Calculated properties

Within PET-OMat-S (machine-learned potential), Nb2VN3 in Pmn21 is found to have a unit cell volume of 124.1 Å³ and a number of formula units Z of 2.